1. Hf4CoNi3 [Pmm2]: r²SCAN volume of the unit cell 127.2 Å³, number of formula units Z 1, volume per atom 15.90 Å³
2. NaGeCl3 [#161]: r2SCAN+rVV10 volume of the unit cell (hexagonal axes, Z = 6) 835.8 Å³
3. Tl2FeVS4 [P4222]: HSE volume of the unit cell 409.6 Å³, number of atoms in the cell 16
4. barium orthothiosilicate [#11]: r²SCAN volume of the unit cell 382.7 Å³, number of atoms in the cell 14, volume per atom 27.34 Å³
5. gray arsenic [#166]: GGA-PBEsol volume of the unit cell (hexagonal axes, 6 atoms) 125.4 Å³, volume per atom 20.90 Å³
6. NaCl-type stannous selenide: GGA-PBEsol volume of the unit cell (Z = 4) 209.7 Å³
7. dilithium peroxide [#136]: LDA volume of the unit cell (8 atoms) 72.76 Å³
8. hafnium zirconium titanium nitride (HfZrTiN3) [#107]: GGA-PBE volume of the unit cell 136.3 Å³, number of formula units Z 2, volume per atom 11.36 Å³
9. L12 TaRh3: PET-OMAD-S (machine-learned potential) volume of the unit cell (4 atoms) 56.77 Å³
10. Ba3V2O8 [R-3m]: PET-OMAD-S (machine-learned potential) volume of the unit cell (hexagonal axes) 607.3 Å³, number of atoms in the cell 39
11. cadmium(II) telluride [#194]: GGA-PBEsol volume of the unit cell (Z = 2) 109.3 Å³
12. HfPtS3Te [#156]: r2SCAN+D3(BJ) volume of the unit cell 137.0 Å³, number of atoms in the cell 6, volume per atom 22.84 Å³
13. gallium zirconium oxide (Ga2ZrO5) [#13]: r²SCAN volume of the unit cell 649.0 Å³, number of formula units Z 8
14. quadruple perovskite SmCu3Mn4O12: r2SCAN+U volume of the unit cell 386.0 Å³, number of atoms in the cell 40
15. AlGa3As4 [Pm-3m]: PET-MAD-S 1.6 (machine-learned potential) volume of the unit cell 149.8 Å³, number of formula units Z 1, volume per atom 18.73 Å³
16. Cu2MgMn4(PO4)6 [#5]: r2SCAN+U volume of the unit cell (Z = 2) 913.9 Å³
17. calcium tin fluoride (CaSnF6) [#225]: GGA-PBEsol volume of the unit cell (Z = 4) 600.2 Å³
18. wolframite InTaO4 [P2/c]: HSE volume of the unit cell (Z = 2) 145.1 Å³
19. PbSnTe2 [C2/m]: MACE-MPA-0 (machine-learned potential) volume of the unit cell (24 atoms) 818.3 Å³, volume per atom 34.09 Å³
20. tantalum titanium vanadium nitride (TaTiVN3) [#174]: r2SCAN+SOC volume of the unit cell 62.30 Å³, number of formula units Z 1, volume per atom 10.38 Å³
21. GeSSe [#14]: HSE06+D3 volume of the unit cell (12 atoms) 333.2 Å³
22. trilithium niobate [#139]: r²SCAN volume of the unit cell (Z = 2) 142.5 Å³, volume per atom 8.907 Å³
23. barium lead sulfide (Ba2PbS3) [#164]: LDA volume of the unit cell (6 atoms) 174.0 Å³
24. Hg2ZnTe3 [Cc]: r2SCANh volume of the unit cell (24 atoms) 784.8 Å³
25. thallium tin zinc telluride (Tl2SnZn2Te4) [#12]: r²SCAN volume of the unit cell 578.8 Å³, number of formula units Z 2
26. potassium platinum oxide (K2PtO2) [#71]: GGA-PBE volume of the unit cell 171.8 Å³, number of atoms in the cell 10, volume per atom 17.18 Å³
27. Mg2Ga2Te5 [P-3m1]: r2SCAN+rVV10 volume of the unit cell 266.9 Å³, number of formula units Z 1
28. barium zirconium phosphide (BaZrP2) [#12]: PET-OMat-S (machine-learned potential) volume of the unit cell 200.8 Å³, number of atoms in the cell 8, volume per atom 25.11 Å³
29. MgIn2P2 [P63/mmc]: MACE-MPA-0 (machine-learned potential) volume of the unit cell 233.3 Å³, number of atoms in the cell 10, volume per atom 23.33 Å³
30. In2AlGaP2Sb2 [#6]: PET-OMat-S (machine-learned potential) volume of the unit cell (8 atoms) 224.1 Å³, volume per atom 28.01 Å³
31. bonaccordite (Ni2FeO2(BO3)): r2SCAN+U volume of the unit cell 339.5 Å³, number of atoms in the cell 36
32. Ba2MnSbSe5 [#36]: r2SCAN+rVV10 volume of the unit cell (Z = 4) 1044 Å³, volume per atom 29.00 Å³